DFT results

| Crystal | Space group | System | Theory | Remark | Result |
|---|---|---|---|---|---|
| BeCdTe2 | Pmn2_1 | - | r2SCAN + spin-orbit coupling | - | ratio of electrical conductivity to relaxation time at 900 K without doping 9.7e-05 ×10¹⁸ per Ω m s |
| PKU-5 (Al4B6O15) | - | (4-3-11) surface | r²SCAN | - | specific surface energy 1.31 J/m2 |
| cubic CdTe(110)/rhombohedral RbLaO2(10-14) | - | - | r2SCAN+rVV10 | - | work of separation W_sep 0.426 J/m2; shortest interatomic distance across the interface 2.13 angstrom; interface dipole barrier 1.56 eV |
| beta-TaLi3O4 | C2/c | W atom occupying a Ta lattice site (W_Ta) | DD-RSH-CAM | - | donor level (+1/0) above Ev 4.96 eV; donor level (+1/0) below Ec 2.99 eV; acceptor level (0/-1) above Ev 6.06 eV; acceptor level (0/-1) below Ec 1.89 eV; double acceptor level (-1/-2) above Ev 6.07 eV; double acceptor level (-1/-2) below Ec 1.87 eV |
| C10H10CdCl2N2S2 | C2/c | - | r2SCAN+rVV10 | - | energy above the convex hull 203 meV/atom; cohesive energy 4.64 eV per atom; ρ 2.01 g/cc |
| In3PtPd2Y3 | P-62m | - | r²SCAN | - | Vzz at the In nucleus -4.45 ×10²¹ V/m²; asymmetry parameter η of the In EFG tensor 0.74; unsigned quadrupole coupling constant (QCC) of In 83.1 MHz; In NQR frequency ν_NQR (highest line) 13.2 MHz |
| ZrSeHI | R3m | 2D slab, 1L nanosheet | PET-MAD-S 1.6+D3(BJ) (machine-learned potential) | - | energy of cleavage 0.37 J/m2 |
| ZnRuSrH6 | R3m | in the SrRuCdH6 lattice | WC | - | computed energy gap 2.24 eV |
| V/CdSe(0001) metal-semiconductor junction | - | - | r²SCAN | - | interfacial energy 0.04 J/m2 |
| MnRuIrSi | F-43m | - | r²SCAN | - | DOS(EF) 0.36 per eV per atom |
| FePbIO6 | P312 | - | r²SCAN | - | me* in the ab plane 3.7 m0; effective mass of electrons along the crystallographic c axis 9.0 m0 |
| C20H11ClN2O2 | P-1 | - | HSE | - | computed energy gap 3.51 eV |
| TaBiO4 | P-1 | holes in the valence band | HSE06 + spin-orbit coupling | - | thermoelectric power at 300 K and a carrier density of 1e+18 cm⁻³ 593 μV K⁻¹; thermoelectric power at 300 K and a carrier density of 1e+19 cm⁻³ 395 μV K⁻¹; thermoelectric power at 300 K and a carrier density of 1e+20 cm⁻³ 201 μV K⁻¹; thermoelectric power at 300 K and a carrier density of 1e+21 cm⁻³ 42 μV K⁻¹ |
| P2O2Te | I4/mmm | - | MACE-MPA-0 (machine-learned potential) | - | lowest zone-center optical phonon frequency (negative if imaginary) -385.5 cm⁻¹ |
| In9Pd2Ba | P6/mmm | - | r²SCAN | - | CIELAB lightness 89; CIE a* 0.00; colour coordinate b* 0.00; chroma C* 1 |
| CaAgZnGe2 | I-4m2 | - | r²SCAN | metallic, and in good metals electrons carry most of the heat | bulk-to-shear modulus ratio 2.02; compressional wave velocity 4.41 km/s; shear-wave speed cs 2.41 km/s; mean sound velocity vm 2.68 km/s; Debye temperature (ΘD) 296 K; κL,min 0.70 W/mK |
| Ga3Sr3Si2 | Cmcm | - | r²SCAN | - | DOS(EF) 0.33 per eV per atom |
| Ti | P6/mmm | - | HSE | - | lowest zone-center optical phonon frequency (negative if imaginary) 120.6 cm⁻¹ |
| PdRhF6 | P21/c | - | r²SCAN | - | shear modulus 23.5 GPa; Young's modulus of elasticity 61.1 GPa; ν 0.30; ρ 5.35 g/cc; modulus of hydrostatic compression 50.7 GPa; universal elastic anisotropy index 5.6 |
| C12H32O22Yb2 | P-1 | - | HSE | - | computed direct band gap 4.90 eV |
| GaSrAs | Pnma | free carriers (electrons) | r2SCAN + spin-orbit coupling | The undoped crystal's own electrons and holes change the coefficient by 10 μV/K or more up to 10²⁰ per cm³ at 300 K, up to 10²⁰ at 600 K and up to 10²⁰ at 900 K, and the second set's often at heavier doping and lower temperature too. Those values, of which some even have their sign reversed, hang on the overlap, and on giving electrons and holes the same relaxation time. r2SCAN can close a real gap. HSE06 gives these bands no gap | thermoelectric power at 300 K and a carrier density of 1e+18 cm⁻³ 36 μV K⁻¹; thermoelectric power at 300 K and a carrier density of 1e+19 cm⁻³ 33 μV K⁻¹; thermoelectric power at 300 K and a carrier density of 1e+20 cm⁻³ -42 μV K⁻¹; thermoelectric power at 300 K and a carrier density of 1e+21 cm⁻³ -35 μV K⁻¹ |
| Ga4Au2Pd | C2/m | - | r²SCAN | - | B0 88 GPa |
| AlGe | Cm | - | r²SCAN | - | worst-axis resistivity scaling figure of merit ρ0 × λ 71.9 ×10⁻¹⁶ Ω m² |
| cubic Li2S | - | - | DD-r2SCANH | - | DD-r2SCANH minimum direct gap minus fundamental gap 1.12 eV |
| Zn4ZrY | Pmmm | - | r²SCAN | - | cell volume per atom 18.3 Å³ per atom |
| tilasite (CaMgAsO4F) | - | Mg-site vacancy (V_Mg) | r2SCAN with HSE06 band edges | - | 0–0 transition energy for electron capture starting from charge state -1 3.89 eV; relaxation energy E_rel (electron capture, initial charge -1) 1.46 eV; mean energy of the phonons coupled to electron capture by a center of charge -1 63 meV; Huang–Rhys factor (lower bound) for electron capture in the -1 charge state 23.1; classical barrier height Eb for radiationless electron capture at defect charge -1 1.02 eV; peak photon energy emitted if electron capture by the -1 charge state is radiative 2.44 eV |
| WS2 on GaS | - | - | r2SCAN+rVV10 with HSE06 band edges | this method failed a lab check: barrier for holes | hole barrier from GaS into WS2 -0.966 eV |
| WTiMgBa3O9 | P6_3mc | - | r²SCAN | - | largest ωLO among the polar modes 826 cm⁻¹ |
| Ni8ZnSn2 | Immm | - | r²SCAN | - | free-carrier plasma frequency 4.01 eV; Fermi velocity vF (rms) 2.94 ×10⁵ m/s; ρλ 11.7 ×10⁻¹⁶ Ω m²; ħω_p,min 3.70 eV; plasma frequency along the direction where it is highest 4.25 eV; electrical resistivity times electron mean free path (ρ·λ) for transport along the best axis 11.3 ×10⁻¹⁶ Ω m² |
| orthorhombic NiGe(001)/cubic Au(110), lattice match 4 | - | - | r2SCAN+rVV10 | - | work of separation W_sep 2.11 J/m2; shortest interatomic distance across the interface 2.43 angstrom; contact potential difference Φ(NiGe) − Φ(Au) -0.466 eV |
| Ca2Ir2ZnSn3 | Cm | - | r²SCAN | - | reflectance at a wavelength of 450 nm 42 %; reflectance at a wavelength of 550 nm 46 %; reflectance at a wavelength of 633 nm 50 %; reflectance at a wavelength of 650 nm 52 % |
| V2O5 | C2/m | T = 600 K | r2SCAN+rVV10 | - | κ-weighted median phonon group velocity for transport along the least conductive direction 2.1 km/s; median lifetime of heat-carrying phonons along the direction of lowest thermal conductivity 1.0 ps |